Computed values

Sc<sub>2</sub>Al intermetallic (space group P6<sub>3</sub>/mmc) by r²SCAN → compressive thermal stress along a per unit temperature rise in a fixed cell at 300 K 2.2 MPa/K, thermal pressure coefficient along the b axis at 300 K 2.2 MPa/K, thermal pressure coefficient along the c axis at 300 K 2.5 MPa/K
titanium silicide (Ti<sub>5</sub>Si<sub>4</sub>) (space group Pnma) by r²SCAN → compressive thermal stress along a per unit temperature rise in a fixed cell at 300 K 3.5 MPa/K, thermal pressure coefficient along the b axis at 300 K 3.6 MPa/K, thermal pressure coefficient along the c axis at 300 K 3.6 MPa/K
Zr5Al3C (space group P63/mcm) by r²SCAN → compressive thermal stress along a per unit temperature rise in a fixed cell at 300 K 2.0 MPa/K, thermal pressure coefficient along the b axis at 300 K 2.0 MPa/K, thermal pressure coefficient along the c axis at 300 K 2.4 MPa/K
tantalum nitride (Ta<sub>5</sub>N<sub>6</sub>) (space group P6<sub>3</sub>/mcm) by r²SCAN → compressive thermal stress along a per unit temperature rise in a fixed cell at 300 K 5.2 MPa/K, thermal pressure coefficient along the b axis at 300 K 5.2 MPa/K, thermal pressure coefficient along the c axis at 300 K 5.0 MPa/K
cadmium zinc selenide (Cd<sub>2</sub>ZnSe<sub>3</sub>) (space group Imm2) by r2SCAN+rVV10 → compressive thermal stress along a per unit temperature rise in a fixed cell at 300 K 0.85 MPa/K, thermal pressure coefficient along the b axis at 300 K 0.82 MPa/K, thermal pressure coefficient along the c axis at 300 K 0.86 MPa/K
η-Mn<sub>3</sub>N<sub>2</sub> by r²SCAN → compressive thermal stress along a per unit temperature rise in a fixed cell at 300 K 4.5 MPa/K, thermal pressure coefficient along the b axis at 300 K 4.5 MPa/K, thermal pressure coefficient along the c axis at 300 K 2.5 MPa/K
Ta<sub>6</sub>Zn<sub>7</sub> intermetallic (space group R-3m) by r²SCAN → compressive thermal stress along a per unit temperature rise in a fixed cell at 300 K 4.4 MPa/K, thermal pressure coefficient along the b axis at 300 K 4.4 MPa/K, thermal pressure coefficient along the c axis at 300 K 5.1 MPa/K